Calculated properties

FeVSb2O8F2 [P-1]; WC (remark: another spin order may be lower); total magnetic moment: 3.01 μB per formula unit
Be5Pt [No. 216]; r²SCAN; magnetic moment: 0.00 μB per formula unit